YPt5Ga2 in Fmmm by DFT-PBEsol -> cell volume V 501.7 Å³, number of formula units Z 4
vacancy-ordered double perovskite Cs2PtBr6 in Fm-3m, no. 225 by DFT-PBEsol -> cell volume V 1198 Å³, number of formula units Z 4, volume per atom 33.27 Å³